With r²SCAN, we obtain for SrPdSn4 (Cmcm) a formation energy per atom of -0.4 eV/atom.
Calculations on monoclinic BaSbAs2 (C2/m, No. 12) with r2SCAN+rVV10 yield a formation energy per atom of -0.8 eV/atom.
With r2SCAN+U+rVV10, we obtain for monoclinic KTl2CrCl6 (P21/c, No. 14) a formation energy per atom of -1.5 eV/atom.
Calculations on orthorhombic KLaZr2O6 (Amm2, No. 38) with BLYP (remark: doubtful: it includes the strain energy of another functional's geometry) yield a formation energy per atom of -3.4 eV/atom.
Calculations on orthorhombic AgAu5In2 (Pbam, No. 55) with r²SCAN yield a formation energy per atom of -0.1 eV/atom.
With r2SCAN+rVV10, we obtain for monoclinic Co3TiS5 (C2/m, No. 12) a formation energy per atom of -0.8 eV/atom.
With PET-MAD-S 1.6+D3(BJ) (machine-learned potential), we obtain for orthorhombic Cu2HgGeS2Se2 (Fmm2, No. 42) a formation energy per atom of -0.4 eV/atom.
With r²SCAN, we obtain for cubic TaIr6InB (F-43m, No. 216) a formation energy per atom of -0.4 eV/atom.
With r²SCAN, we obtain for hexagonal MnFeAs (P-62m, No. 189) a formation energy per atom of -0.2 eV/atom.
Calculations on InNbS3 (P21/m) with MS0 (remark: doubtful: it includes the strain energy of another functional's geometry) yield a formation energy per atom of -0.7 eV/atom.
With r2SCAN+U, we obtain for γ-LiFeO2 (I41/amd) a formation energy per atom of -1.9 eV/atom. In experiments on LiFeO2 (cubic, Fm-3m), the formation enthalpy is -769 kJ/mol (298 K).
Calculations on EuIrGa2 (Cmcm) with r²SCAN yield a formation energy per atom of -0.7 eV/atom.
With SCAN, we obtain for inverse perovskite barium lithium hydride a formation energy per atom of -0.6 eV/atom.
With r²SCAN, we obtain for monoclinic Y5BiS4 (C2/m, No. 12) a formation energy per atom of -2.0 eV/atom.
Calculations on tetragonal LaMn2Al2 (I4/mmm, No. 139) with r²SCAN yield a formation energy per atom of -0.3 eV/atom.
Calculations on tetragonal Fr2TeCl4 (I4/mmm, No. 139) with r2SCAN+rVV10 yield a formation energy per atom of -1.6 eV/atom.
Calculations on tetragonal MgGa2Ge (P4/mmm, No. 123) with r²SCAN yield a formation energy per atom of 0.0 eV/atom.
Calculations on B20 manganese silicide (P213, No. 198) with r2SCAN+rVV10 yield a formation energy per atom of -0.4 eV/atom. Experimentally, it has a formation enthalpy of -14.48 kcal/mol (298 K).
Calculations on Hf3Cu4Ga4 (Immm) with r²SCAN yield a formation energy per atom of -0.4 eV/atom.
Calculations on orthorhombic Ca2Ni2GaC (Immm, No. 71) with HSE (remark: doubtful: it includes the strain energy of another functional's geometry) yield a formation energy per atom of -0.3 eV/atom.
Calculations on hexagonal Mn4OF6 (P63mc, No. 186) with r2SCAN+U yield a formation energy per atom of -2.7 eV/atom.
With r2SCAN+rVV10, we obtain for perovskite calcium metaplumbate a formation energy per atom of -2.0 eV/atom.
Calculations on tetragonal Nb3Ru4Ag (I4/mmm, No. 139) with r²SCAN yield a formation energy per atom of -0.2 eV/atom.
Calculations on monoclinic YZr5 (Cm, No. 8) with r²SCAN yield a formation energy per atom of 0.1 eV/atom.
With r2SCAN+D3(BJ), we obtain for monoclinic HfVS2Se2 (Pm, No. 6) a formation energy per atom of -1.3 eV/atom.
Calculations on triclinic C17H13NOS2 (P-1, No. 2) with r2SCAN+rVV10 yield a formation energy per atom of 0.0 eV/atom.
With HSEsol, we obtain for antifluorite dirubidium telluride (Fm-3m, No. 225) a formation energy per atom of -1.1 eV/atom.
With r²SCAN, we obtain for CaNiSi2 (Cmcm) a formation energy per atom of -0.6 eV/atom.
With r2SCAN+D4, we obtain for rhombohedral La4Ir2Br (R-3m, No. 166) a formation energy per atom of -1.1 eV/atom.
With r2SCAN+rVV10, we obtain for monoclinic C15H16FeO2 (P21, No. 4) a formation energy per atom of -0.1 eV/atom.
With r²SCAN, we obtain for beta-TiIr (Pm-3m, No. 221) a formation energy per atom of -0.8 eV/atom.
Calculations on Mn2IrAl (F-43m) with MACE-MPA-0 (machine-learned potential) yield a formation energy per atom of -0.4 eV/atom.